Computed values

With DFT (r2SCAN), we obtain for Sr3VIr2O9 (P63/mmc) (remark: another spin order may be lower) a net magnetic moment of 1.01 μB per formula unit.

Calculations on lithium tetrafluoroaluminate (#15) with DFT (r2SCAN) yield a magnetic moment of 0.00 μB per formula unit.

Calculations on Al₉Cu₄Sc₁₁ (#65) with DFT (r2SCAN) yield a total magnetic moment per formula unit of 0.00 μB.

With r²SCAN+U, we obtain for Fe₃(SO₄)₄·2H₂O (#14) a magnetic moment of 0.00 μB/formula unit.

Calculations on Ta₂CrSe₄ (#12) with DFT (r2SCAN) (remark: other calculations of this phase find no net moment) yield a magnetic moment of 3.32 μB per formula unit.

Calculations on Pu₃FeBa₄O₁₂ (#2) with r²SCAN+U yield a net moment per formula unit of 8.0 μB.

Calculations on Gd3GaN (Pm-3m) with DFT (r2SCAN) yield a magnetic moment per formula unit of 21.87 μB.

Calculations on Hf₅Sc₂S₁₃ (#146) with r²SCAN+rVV10 yield a magnetic moment of 0.00 μB/formula unit.

With DFT (r2SCAN), we obtain for NaMgVO4 (Cmcm) a magnetic moment of 0.00 μB/formula unit.

With DFT (r2SCAN), we obtain for Al₅Au₂Mg₃ (#8) a total spin moment of 0.00 μB per formula unit.

With DFT (r2SCAN), we obtain for aragonite-type lanthanum borate a magnetic moment of 0.00 μB/formula unit.

With hybrid DFT (HSE06), we obtain for Bi₃RuCo₅Mn₃ (#44) (remark: another spin order may be lower) a total spin moment of 20.67 μB/formula unit.

Calculations on RuNbB (#51) with DFT (r2SCAN) yield a magnetic moment of 0.00 μB/formula unit.

With DFT (r2SCAN), we obtain for lead bismuth oxyiodide (#63) a magnetic moment of 0.00 μB/formula unit.

With rev-vdW-DF2, we obtain for VMoSSe3 (P3m1) (remark: another spin order may be lower) a net magnetic moment of 0.89 μB/formula unit.

With DFT (r2SCAN), we obtain for KCa₃C₄O₁₂ (#155) a magnetic moment per formula unit of 1.0 μB.

With r²SCAN+U, we obtain for LiLa4NiO8 (Cmmm) a total spin moment of 0.00 μB/formula unit.

With DFT (r2SCAN), we obtain for Ir₃Mn (#166) a magnetic moment of 0.00 μB per formula unit.

Calculations on Zn₃LaGe (#63) with r²SCAN+rVV10 yield a net magnetic moment of 0.00 μB per formula unit.

Calculations on Gd2Y2O4TeF2 (I4/mmm) with hybrid DFT (HSE06) (remark: the magnetic order is undecided) yield a total moment μ_tot of 14.00 μB per formula unit.

With DFT (r2SCAN), we obtain for Zr₂ULi₂Se₆ (#12) a magnetic moment per formula unit of 0.00 μB.

Calculations on L12 PdFe₃ with DFT (PBEsol) yield a total spin moment of 8.51 μB per formula unit.

Calculations on Fe₃MnTe₄ (#111) with hybrid DFT (HSE06) (remark: another spin order may be lower) yield a magnetic moment of 1.00 μB/formula unit.

Calculations on BaSrNi4V4O16 (I-4c2) with r²SCAN+U yield a magnetic moment per formula unit of 0.00 μB.